Calculated properties

formula & space group & system & theory & remark & result \\
\hline
Li$_{8}$N$_{2}$Te & I4$_{1}$md & Te self-interstitial & r2SCAN with HSE06 band edges & further charges may be stable & (−1/−2) charge transition level above the VBM 2.35 eV; (−1/−2) charge transition level below the CBM 1.04 eV \\
LiZn(SO$_{4}$)F & Pnma & - & DFT-HSE06 & - & calculated direct gap E$_{g}$^dir 6.90 eV; calculated E$_{g}$ (with SOC) 6.70 eV \\
Cd$_{3}$PCl$_{3}$ & Pm & - & PET-OMat-S (machine-learned potential) & - & lowest q = 0 optical phonon frequency ν$_{opt}$ (minus sign if imaginary) 29.65 cm^-1 \\
CaZnBi2 & I4/mmm & - & r2SCAN, for the best-conducting or the mean polarisation & above a zero of ε1 at 1.55 eV that is too damped to count & lowest plasmon excitation energy (polarization-averaged or polarized along the best-conducting direction) 13.52 eV \\
MnAsTe$_{4}$ & P2/m & - & r2SCAN+rVV10 & - & volume per atom 27.7 Å³/atom \\
Ti3Pd2Al2 & R-3m & - & DFT-r2SCAN & - & orbital-resolved DOS at E$_{F}$ for Ti 3d (eV⁻¹ per Ti atom) 0.51; orbital-resolved DOS at E$_{F}$ for Pd 4d (eV⁻¹ per Pd atom) 0.14; orbital-resolved DOS at E$_{F}$ for Al 3p (eV⁻¹ per Al atom) 0.14 \\
La$_{3}$SbO$_{7}$ & Cmcm & - & DFT-r2SCAN & - & maximum phonon frequency 724 cm^-1; average phonon frequency ⟨ω⟩ 302 cm^-1; Debye temperature from the mean phonon frequency 580 K; maximum phonon gap 0 cm^-1; zero-point vibrational energy (ZPVE) 56.2 meV per atom; mass-specific isochoric heat capacity at 298 K 0.344 J/(g K) \\
LiPd2Tl & I4/mmm & - & DFT-r2SCAN & - & electronic density of states at the Fermi level N(E$_{F}$) 0.23 per eV per atom \\
Heusler FeCo$_{2}$In & Fm$\bar{3}$m & - & PET-OMat-S (machine-learned potential) & - & E$_{f}$ 0.07 eV atom⁻¹ \\
ordered Ga$_{0.5}$Al$_{0.5}$P & R3m & P = 6 GPa & HSE06+BSE & - & 589 nm refractive index with excitonic contributions included 3.292 \\
Ag$_{3}$PS$_{4}$ & P$\bar{4}$3n & Ag vacancy migration, ion charge: 1, path: the easiest that leads in all three directions & r2SCAN on a learned potential's paths & - & migration energy for three-dimensional diffusion 0.25 eV \\
Pd$_{4}$CuSb & C2/m & - & DFT-r2SCAN & - & electronic density of states at the Fermi level N(E$_{F}$) 0.38 per eV per atom \\
ScNb$_{2}$Mo & Immm & - & r2SCAN+SOC & - & volume per atom 18.4 Å³/atom \\
RbInPaCl6 & P-31c & - & r2SCAN+rVV10 & - & V$_{zz}$(Rb) 2.28 ×10²¹ V/m²; EFG asymmetry (Rb) 0.00; abs(C$_{Q}$) for Rb 7.35 MHz; highest-frequency Rb NQR line 3.68 MHz; V$_{zz}$(In) 2.87 ×10²¹ V/m²; EFG asymmetry (In) 0.00 \\
Cs2LiCu5Se6 & P42/nnm & - & DFT-r2SCAN & - & ρ 5.45 g/cc; ΔE vs. competing phases 19 meV per atom; E$_{coh}$ per atom 3.34 eV atom⁻¹; total density of states (TDOS) at E$_{F}$ 0.63 per eV per atom \\
ordered Ge$_{0.75}$Si$_{0.25}$(1 0 0) surface & P$\bar{4}$m2 & top layer 2 Ge, then GeSi and, on the other side, top layer GeSi, then 2 Ge & DFT-r2SCAN & - & mean surface energy γ 1.32 J/m²; mean surface stress (f$_{xx}$ + f$_{yy}$)/2 (tension positive) 0.4 N/m \\